| Crystal | Symmetry | Case | Method | Remark | Result |
|---|---|---|---|---|---|
| KTbGeS₄ | P2₁ | mobile holes (h⁺) | r2SCAN with spin–orbit coupling | - | S at carrier concentration 1e+18 cm⁻³ and T = 300 K 571 μV/K; S at carrier concentration 1e+19 cm⁻³ and T = 300 K 374 μV/K; S at carrier concentration 1e+20 cm⁻³ and T = 300 K 184 μV/K; S at carrier concentration 1e+21 cm⁻³ and T = 300 K 39 μV/K |
| CaGe₂ | P6₃mc | electron transport | r2SCAN with spin–orbit coupling | The undoped crystal's own electrons and holes change the coefficient by 10 μV/K or more up to 10²¹ per cm³ at 300 K, up to 10²¹ at 600 K and up to 10²¹ at 900 K, and the second set's often at heavier doping and lower temperature too. Those values hang on the overlap, and on giving electrons and holes the same relaxation time. r2SCAN can close a real gap. HSE06 gives these bands no gap | S at carrier concentration 1e+18 cm⁻³ and T = 300 K -42 μV/K; S at carrier concentration 1e+19 cm⁻³ and T = 300 K -42 μV/K; S at carrier concentration 1e+20 cm⁻³ and T = 300 K -44 μV/K; S at carrier concentration 1e+21 cm⁻³ and T = 300 K -37 μV/K |
| KMgSb | P4/nmm | holes | HSE06 with spin–orbit coupling | - | S at carrier concentration 1e+18 cm⁻³ and T = 300 K 492 μV/K; S at carrier concentration 1e+19 cm⁻³ and T = 300 K 294 μV/K; S at carrier concentration 1e+20 cm⁻³ and T = 300 K 111 μV/K; S at carrier concentration 1e+21 cm⁻³ and T = 300 K 38 μV/K |
| Hg₂CdSe₃ | Cc | mobile holes (h⁺) | r2SCAN with spin–orbit coupling | The undoped crystal's own electrons and holes change the coefficient by 10 μV/K or more up to 10¹⁹ per cm³ at 300 K, up to 10²⁰ at 600 K and up to 10²⁰ at 900 K, and the second set's often at heavier doping and lower temperature too. Those values, of which some even have their sign reversed, hang on the gap, and on giving electrons and holes the same relaxation time. r2SCAN can close a real gap | S at carrier concentration 1e+18 cm⁻³ and T = 300 K -47 μV/K; S at carrier concentration 1e+19 cm⁻³ and T = 300 K 150 μV/K; S at carrier concentration 1e+20 cm⁻³ and T = 300 K 125 μV/K; S at carrier concentration 1e+21 cm⁻³ and T = 300 K 51 μV/K |
| LiScGeO₄ | Pnma | electron transport | r2SCAN with spin–orbit coupling | - | S at carrier concentration 1e+18 cm⁻³ and T = 300 K -434 μV/K; S at carrier concentration 1e+19 cm⁻³ and T = 300 K -242 μV/K; S at carrier concentration 1e+20 cm⁻³ and T = 300 K -86 μV/K; S at carrier concentration 1e+21 cm⁻³ and T = 300 K -33 μV/K |
| Ca₂Sb₂S₅ | P2₁/c | mobile holes (h⁺) | r2SCAN with spin–orbit coupling | - | S at carrier concentration 1e+18 cm⁻³ and T = 300 K 498 μV/K; S at carrier concentration 1e+19 cm⁻³ and T = 300 K 300 μV/K; S at carrier concentration 1e+20 cm⁻³ and T = 300 K 113 μV/K; S at carrier concentration 1e+21 cm⁻³ and T = 300 K 37 μV/K |
| LiBiO₂ | Ibam | electron transport | HSE06 with spin–orbit coupling | - | S at carrier concentration 1e+18 cm⁻³ and T = 300 K -560 μV/K; S at carrier concentration 1e+19 cm⁻³ and T = 300 K -362 μV/K; S at carrier concentration 1e+20 cm⁻³ and T = 300 K -165 μV/K; S at carrier concentration 1e+21 cm⁻³ and T = 300 K -37 μV/K |
| In₃GaF₆ | Fmmm | electron transport | r2SCAN with spin–orbit coupling | - | S at carrier concentration 1e+18 cm⁻³ and T = 300 K -526 μV/K; S at carrier concentration 1e+19 cm⁻³ and T = 300 K -330 μV/K; S at carrier concentration 1e+20 cm⁻³ and T = 300 K -159 μV/K; S at carrier concentration 1e+21 cm⁻³ and T = 300 K -47 μV/K |
| Sr2Sb2O2Se3 | C2/m | holes | HSE06 with spin–orbit coupling | - | S at carrier concentration 1e+18 cm⁻³ and T = 300 K 410 μV/K; S at carrier concentration 1e+19 cm⁻³ and T = 300 K 219 μV/K; S at carrier concentration 1e+20 cm⁻³ and T = 300 K 82 μV/K; S at carrier concentration 1e+21 cm⁻³ and T = 300 K 31 μV/K |
| Y₃Rh₉Sn₃Si₂ | P-62m | mobile holes (h⁺) | HSE06 with spin–orbit coupling | - | S at carrier concentration 1e+18 cm⁻³ and T = 300 K -5 μV/K; S at carrier concentration 1e+19 cm⁻³ and T = 300 K -5 μV/K; S at carrier concentration 1e+20 cm⁻³ and T = 300 K -4 μV/K; S at carrier concentration 1e+21 cm⁻³ and T = 300 K 2 μV/K |
| InSnF3 | Cm | electrons | HSE06 with spin–orbit coupling | - | S at carrier concentration 1e+18 cm⁻³ and T = 300 K -588 μV/K; S at carrier concentration 1e+19 cm⁻³ and T = 300 K -391 μV/K; S at carrier concentration 1e+20 cm⁻³ and T = 300 K -207 μV/K; S at carrier concentration 1e+21 cm⁻³ and T = 300 K -70 μV/K |
| CaRu₂P₂ | I4/mmm | electron transport | HSE06 with spin–orbit coupling | - | S at carrier concentration 1e+18 cm⁻³ and T = 300 K -1 μV/K; S at carrier concentration 1e+19 cm⁻³ and T = 300 K -1 μV/K; S at carrier concentration 1e+20 cm⁻³ and T = 300 K -1 μV/K; S at carrier concentration 1e+21 cm⁻³ and T = 300 K -1 μV/K |
| Ba₂VO₂F₅ | P-1 | mobile holes (h⁺) | r2SCAN with spin–orbit coupling | The holes are so heavy that they may hop rather than move in bands, which the calculation assumes | S at carrier concentration 1e+18 cm⁻³ and T = 300 K 749 μV/K; S at carrier concentration 1e+19 cm⁻³ and T = 300 K 551 μV/K; S at carrier concentration 1e+20 cm⁻³ and T = 300 K 351 μV/K; S at carrier concentration 1e+21 cm⁻³ and T = 300 K 144 μV/K |
| AgTaO(SeO₃)₂ | Cmcm | electron transport | r2SCAN with spin–orbit coupling | - | S at carrier concentration 1e+18 cm⁻³ and T = 300 K -640 μV/K; S at carrier concentration 1e+19 cm⁻³ and T = 300 K -442 μV/K; S at carrier concentration 1e+20 cm⁻³ and T = 300 K -248 μV/K; S at carrier concentration 1e+21 cm⁻³ and T = 300 K -72 μV/K |
| InBF4 | Pmn21 | holes | HSE06 with spin–orbit coupling | - | S at carrier concentration 1e+18 cm⁻³ and T = 300 K 761 μV/K; S at carrier concentration 1e+19 cm⁻³ and T = 300 K 563 μV/K; S at carrier concentration 1e+20 cm⁻³ and T = 300 K 364 μV/K; S at carrier concentration 1e+21 cm⁻³ and T = 300 K 169 μV/K |
| monazite-type BiPO4 | P21/c | electrons | HSE06 with spin–orbit coupling | - | S at carrier concentration 1e+18 cm⁻³ and T = 300 K -586 μV/K; S at carrier concentration 1e+19 cm⁻³ and T = 300 K -389 μV/K; S at carrier concentration 1e+20 cm⁻³ and T = 300 K -201 μV/K; S at carrier concentration 1e+21 cm⁻³ and T = 300 K -68 μV/K |
| Sr₂AgCuO₄ | P4/mmm | mobile holes (h⁺) | HSE06 with spin–orbit coupling | - | S at carrier concentration 1e+18 cm⁻³ and T = 300 K 16 μV/K; S at carrier concentration 1e+19 cm⁻³ and T = 300 K 16 μV/K; S at carrier concentration 1e+20 cm⁻³ and T = 300 K 15 μV/K; S at carrier concentration 1e+21 cm⁻³ and T = 300 K 14 μV/K |
| In₄Se₃S | P6₃mc | electron transport | r2SCAN with spin–orbit coupling | - | S at carrier concentration 1e+18 cm⁻³ and T = 300 K -252 μV/K; S at carrier concentration 1e+19 cm⁻³ and T = 300 K -97 μV/K; S at carrier concentration 1e+20 cm⁻³ and T = 300 K -23 μV/K |
| NaCu₂NbS₄ | Ama2 | electron transport | r2SCAN with spin–orbit coupling | - | S at carrier concentration 1e+18 cm⁻³ and T = 300 K -628 μV/K; S at carrier concentration 1e+19 cm⁻³ and T = 300 K -430 μV/K; S at carrier concentration 1e+20 cm⁻³ and T = 300 K -237 μV/K; S at carrier concentration 1e+21 cm⁻³ and T = 300 K -94 μV/K |
| Ba₂BiSbO₆ | R-3 | mobile holes (h⁺) | HSE06 with spin–orbit coupling | - | S at carrier concentration 1e+18 cm⁻³ and T = 300 K 615 μV/K; S at carrier concentration 1e+19 cm⁻³ and T = 300 K 417 μV/K; S at carrier concentration 1e+20 cm⁻³ and T = 300 K 227 μV/K; S at carrier concentration 1e+21 cm⁻³ and T = 300 K 67 μV/K |
| SrMg₅Bi₄ | P-3m1 | electron transport | HSE06 with spin–orbit coupling | - | S at carrier concentration 1e+19 cm⁻³ and T = 300 K -160 μV/K; S at carrier concentration 1e+20 cm⁻³ and T = 300 K -125 μV/K; S at carrier concentration 1e+21 cm⁻³ and T = 300 K -18 μV/K |
| Rh₂UO₆ | P4₂/mnm | mobile holes (h⁺) | r2SCAN with spin–orbit coupling | The undoped crystal's own electrons and holes change the coefficient by 10 μV/K or more up to 10¹⁹ per cm³ at 600 K and up to 10²⁰ at 900 K, and the second set's often at heavier doping and lower temperature too. Those values hang on the gap, and on giving electrons and holes the same relaxation time. r2SCAN usually makes a gap too narrow. HSE06 gives these bands a gap of 1.96 eV | S at carrier concentration 1e+18 cm⁻³ and T = 300 K 692 μV/K; S at carrier concentration 1e+19 cm⁻³ and T = 300 K 494 μV/K; S at carrier concentration 1e+20 cm⁻³ and T = 300 K 300 μV/K; S at carrier concentration 1e+21 cm⁻³ and T = 300 K 131 μV/K |
| Sr2NBr | R-3m | electrons | r2SCAN with spin–orbit coupling | - | S at carrier concentration 1e+18 cm⁻³ and T = 300 K -527 μV/K; S at carrier concentration 1e+19 cm⁻³ and T = 300 K -330 μV/K; S at carrier concentration 1e+20 cm⁻³ and T = 300 K -150 μV/K; S at carrier concentration 1e+21 cm⁻³ and T = 300 K -43 μV/K |
| CsSn2Cl5 | I4/mcm | holes | r2SCAN with spin–orbit coupling | - | S at carrier concentration 1e+18 cm⁻³ and T = 300 K 686 μV/K; S at carrier concentration 1e+19 cm⁻³ and T = 300 K 487 μV/K; S at carrier concentration 1e+20 cm⁻³ and T = 300 K 290 μV/K; S at carrier concentration 1e+21 cm⁻³ and T = 300 K 105 μV/K |